Simulation summary

formula  symmetry  case  functional  remark  result  expt.
Ba2RhIn  Amm2  -  r²SCAN  -  states at the Fermi level 0.49 per eV per atom  -
tetragonal ZrScPd₄Zn₆  I4mm  -  PET-MAD-S 1.6 (machine-learned potential)  -  highest zone-centre vibration of the computed cell 240.7 cm⁻¹; energy of mixing from ScPd2Zn3 and ZrPd2Zn3 in the P4mm structure 8.701 meV/atom  -
monoclinic Au₃P₁₁  Cm  -  r²SCAN  -  electronic permittivity 13.9; ionic permittivity 0.47; refractive index 3.73; birefringence 0.057; reflectance below the gap 0.333; electronic polarisability 53.7 Å³ per formula unit  -
Cs2Rb2PdTe2Cl2  Cmmm  (010) surface  r2SCAN+rVV10  -  surface energy 0.4 J/m²  -
orthorhombic Co₂Ni₂N  Pmma  -  r²SCAN  the magnetic order is undecided  largest atomic moment 2.14 μB; magnetisation 0.00 T; size of the spin polarisation at Fermi level 0.00 %; lead of parallel spins over the best other order -3 meV per magnetic atom  -
tetragonal HfSiO₄  I4₁/amd  defect pair of a boron atom occupying a silicon lattice site and a fluorine atom occupying an oxygen lattice site  HSE  -  metastable transition level above valence band (0/-1) 7.08 eV; metastable transition level below conduction band (0/-1) 0.16 eV; metastable transition level above valence band (-1/-2) 5.92 eV; metastable transition level below conduction band (-1/-2) 1.32 eV  -
cubic Tl₁₂As  Im3̄  -  Eliashberg theory (on r2SCAN's linear response, with PBEsol's spin-orbit correction)  -  coherence length without defects in r2SCAN, with any correction for spin-orbit coupling 17 nm; product of λ and the phonons' mean square energy in r2SCAN, with any correction for spin-orbit coupling 46 meV²; logarithmic mean energy of the phonons that couple 2.84 meV  -
BeS2  Pa-3  -  GGA-PBEsol  -  volume 14 Å³ per atom  -
triclinic C₁₃H₁₃N₃O₆  P1̄  -  r2SCAN+rVV10  -  hole mass (at 20° from [1−10]) 12 m_e; hole mass (at 19° from [110]) 33 m_e  -
orthorhombic La₃Al₂  Immm  -  r²SCAN  -  shear modulus 26.7 GPa; Young's modulus 67.4 GPa; Poisson ratio 0.26; density 5.34 g/cm³; hydrostatic bulk modulus 44.6 GPa; universal anisotropy index 0.61  -
orthorhombic Ca₂MgIr₂  Immm  -  r²SCAN  -  unscreened plasma energy of free electrons 4.17 eV; least unscreened plasma energy over polarisations 2.80 eV; lowest plasmon 7.29 eV; sunlight absorbed by an opaque piece 49 %; daylight through a 10 nm film 34 %; width of hyperbolic range 0.00 eV  -
hexagonal Th₂Fe₇  -  -  r²SCAN  -  states at Fermi level with spin-orbit coupling 0.76 per eV per atom  -
RbBiCr2O8  Pnna  -  r²SCAN  -  mean Bader charge (Rb) 0.92 e; mean Bader charge (Bi) 2.14 e; mean Bader charge (Cr) 2.18 e; mean Bader charge (O) -0.93 e  -
rhombohedral ordered Mg₀.₅Hg₀.₅S  R3m  n-type carriers  r2SCAN with spin–orbit coupling  -  Seebeck coefficient at 300 K (doping 1e+18 per cm³) -254 μV/K; Seebeck coefficient at 300 K (doping 1e+19 per cm³) -95 μV/K; Seebeck coefficient at 300 K (doping 1e+20 per cm³) -27 μV/K  -
PbTiO₃/SrZr₀.₇₅Sn₀.₂₅O₃ heterojunction, (001) orientation, at the in-plane lattice constant of KTaO₃  -  -  a dielectric-dependent hybrid with spin–orbit coupling  this method failed a lab check: barrier for electrons  electron barrier from the first layer into the second 2.401 eV  -
hexagonal NaCe₃GeS₇  P6₃  -  r²SCAN  -  elastic constant (C11) 105 GPa; elastic constant (C12) 35.5 GPa; elastic constant (C13) 48.5 GPa; elastic constant (C33) 94.7 GPa; elastic constant (C44) 40.4 GPa  -
NdSb (100)/rhombohedral MoS₂ (0001)  -  -  r2SCAN+rVV10 with HSE06 band edges  this method failed a lab check: a barrier's change between two metals on one substrate; 4f levels left out  electron barrier 0.30 eV; hole barrier 1.11 eV  -
monoclinic PdGeSeS₂  C2/m  sulfur interstitial, growth conditions most conducive to defect formation  r2SCAN+rVV10 with HSE06 band edges  further charges may be stable  formation energy with Fermi level at valence band top (charge 0) 1.83 eV; formation energy with Fermi level at valence band top (charge -2) 6.29 eV  -
tetragonal Ti₃Ni₄Sb₄  I4̄2m  holes  r2SCAN with spin–orbit coupling  The undoped crystal's own electrons and holes change the coefficient by 10 μV/K or more up to 10¹⁸ per cm³ at 600 K and up to 10²⁰ at 900 K, and the second set's often at heavier doping and lower temperature too. Those values, of which some even have their sign reversed, hang on the gap, and on giving electrons and holes the same relaxation time. HSE06 gives these bands a gap of 0.81 eV  highest power factor over relaxation time (300 K) 22 ×10¹⁰ W/(m K² s); highest power factor over relaxation time (600 K) 48 ×10¹⁰ W/(m K² s); highest power factor over relaxation time (900 K) 58 ×10¹⁰ W/(m K² s)  -
Sc4GeAsS2  P2/m  -  r²SCAN  -  elastic constant (C44) 75.8 GPa; elastic constant (C55) 75.2 GPa; elastic constant (C66) 60.8 GPa; elastic constant (C15) -13.7 GPa; elastic constant (C25) 14.4 GPa; elastic constant (C35) 0.3 GPa  -
Au3CuIn  Pmmn  (100) surface, 8.3 Å film  r2SCAN+SOC  -  surface energy 0.9 J/m²  -
rhombohedral Pd₇P₃  R3̄  -  GGA-PBEsol  -  superconducting gap 0.11 meV; London penetration depth 82 nm; coherence length 450 nm; Sommerfeld coefficient with phonon enhancement 12 mJ/(K² mol of formula units); states of both spins at Fermi level 0.34 per eV per atom; plasma energy 3.0 eV  -
triclinic Ag₆Mo₁₀O₃₃  P1̄  strontium atom occupying a silver lattice site, Wyck. 2i, x/a = 0.16, y/b = 0.48, z/c = 0.21  r2SCAN with HSE06 band edges  further charges may be stable  transition level above valence band (+1/0) 2.42 eV; transition level below conduction band (+1/0) 0.70 eV  -
rhombohedral Tl₂Cu₃(AsF₆)F₆  R3̄m  -  r2SCAN+U+rVV10  -  net moment 0.1 μB per atom  -
rhombohedral CaPd₄Al₃  R3̄m  -  r²SCAN  -  resistivity times mean free path along worst axis 15.5 ×10⁻¹⁶ Ω m²  -
hexagonal K₃Bi  P6₃/mmc  -  r2SCAN+rVV10  -  mean Bader charge (K) 0.69 e; mean Bader charge (Bi) -2.08 e  -
Ba2MgAgAl4  C2/m  -0.8% uniaxial strain along [010]  HSE  -  density of states within about 0.2 eV of the Fermi level 0.484 states/eV per atom; energy relative to the unstrained cell 0.442 meV/atom; uniaxial stress, positive in tension -0.545 GPa  -
pyrochlore La₂Sn₂O₇  -  under uniaxial strain of +1.5% in the [110] direction  GW (G₀W₀@r2SCAN)  -  calculated smallest direct gap 4.544 eV  unstrained La2Sn2O7 (cubic, Fd-3m): optical gap 3.93 eV (hydrothermal powder, 13 nm crystallites, from absorption edge, UV-vis diffuse reflectance)
orthorhombic Y₄Bi₃Sb  Cmmm  -  GGA-PBEsol  -  energy of formation -1.0 eV per atom  -
monoclinic ordered Cd₀.₅Zn₀.₅Te  C2  aluminum atom occupying a cadmium lattice site (site 2 of 3), substitution level 1/9  r²SCAN  doubtful  substitution energy 1.2 eV  -
Cu2ZnSnS4  I-4  (110) surface, ending in CuSnS2 over S, from the bulk band edges  r²SCAN  -  surface ionization energy 5.4 eV  Cu2ZnSnS4 (I-4): surface ionisation energy 5.28 eV (single crystal, XPS)
orthorhombic PdPtGeSi  Pmc2₁  -  r²SCAN  -  electron-phonon coupling constant λ 0.372; electrons' mean free path at 300 K 8.898 nm  -